Computed values

formula & space group & system & theory & remark & result \\
\hline
Hf$_5$N$_2$ & C2/c, no. 15 & - & r2SCAN & metallic, and in good metals electrons carry most of the heat & Pugh's ratio B/G 1.98; longitudinal speed of sound 4.69 km s⁻¹; v$_t$ 2.58 km s⁻¹; average speed of sound 2.87 km s⁻¹; T$_{Debye}$ 336 K; lower limit of lattice thermal conductivity 0.85 W/m·K \\
Sc6Sb2TeI6 & P-3m1 & (0001) surface & r2SCAN & - & electron work function 3.80 eV \\
SmMn(SeO$_3$)$_2$Cl & P$\bar{1}$, no. 2 & - & r2SCAN+U and HSE06 & - & total (electronic + ionic) dielectric constant 8.7 \\
Nd$_2$Te$_5$ & Cmcm, no. 63 & - & r2SCAN+rVV10 & - & mean Bader atomic volume of neodymium 20.5 Å³; mean Bader atomic volume of tellurium 35.3 Å³ \\
YPd$_6$Au$_5$ & Cmmm, no. 65 & - & r2SCAN & - & cell volume per atom 16.8 Å^3/atom \\
Ca$_4$N$_2$ClI & P$\bar{6}$m2, no. 187 & at p = 2 GPa & HSE06 & - & cell volume per atom 20.2 Å^3/atom \\
Ti$_3$SeCl$_7$ & P3, no. 143 & 300 K & r2SCAN+U+rVV10 & - & 3rd-order/2nd-order force ratio in percent for thermal displacements with classical statistics 19; percent of heat-carrying phonon scattering due to four-phonon processes 8; percent of lattice heat conduction due to interband phonon tunneling 5 \\
CuGe$_{12}$Si$_{16}$P$_3$ & P1, no. 1 & - & r2SCAN & - & magnetic moment per atom 0.00 μ_B/atom \\
CdRhPuO$_6$ & P$\bar{3}$1c, no. 163 & - & HSE06 & - & calculated minimum direct band gap 1.79 eV \\
cubic CoCr$_2$O$_4$(100)/tetragonal NdOCl(001) junction & - & - & r2SCAN+rVV10 with HSE06 band edges & 4f levels left out & valence band step from NdOCl to CoCr$_2$O$_4$ 0.72 eV; conduction band step from NdOCl to CoCr$_2$O$_4$ -1.37 eV \\
PbBi$_2$Te$_4$ & R$\bar{3}$m, no. 166 & - & HSE06+D3 & - & cell volume per atom 32.5 Å^3/atom \\
GaSnI$_2$Cl & Cmcm, no. 63 & - & HSE06 & - & calculated band gap 2.34 eV \\